According to rigid-ion Morse (force field), MgZn3O4 (I-42m, No. 121) has a volume of the unit cell of 188.3 Å³, a number of formula units Z of 2 and a volume per atom of 11.77 Å³. At the r2SCAN level, Sn3SiO8 (P2/m) shows a conventional cell volume (12 atoms) of 131.6 Å³. According to MACE-MPA-0 (machine-learned potential), ZrNi2Ge (P63/mmc, No. 194) has a conventional cell volume of 116.0 Å³ and a number of atoms in the cell of 8. At the PBE level, GeGa2Te4 (I-4m2, No. 119) shows a unit-cell volume (Z = 2) of 393.6 Å³.